Simulation summary

| crystal | space group | method | remark | magnetic moment [μB per formula unit] |
|---|---|---|---|---|
| Ba₂FeTaO₆ | P4/mmm, No. 123 | DFT-LDA | other calculations of this phase find no net moment | 3.65 |
| In₄GeSb₂Te | I-42m, No. 121 | GGA-PBEsol | - | 0.00 |
| Cs₃Al₂F₉ | R3m, No. 160 | r²SCAN | - | 0.00 |
| Ni₂TiO₄ | Cmmm, No. 65 | r²SCAN+U | - | 0.00 |
| MgZrTi | P4/nmm | r²SCAN | - | 0.00 |
| La₂Pd₃Hg₅ | Ibam, No. 72 | r²SCAN | - | 0.00 |
| KIn₃S₄ | I422, No. 97 | r²SCAN+rVV10 | - | 0.00 |
| HfNi₈ | I4/mmm, No. 139 | vdW-DF-C09 | - | 1.73 |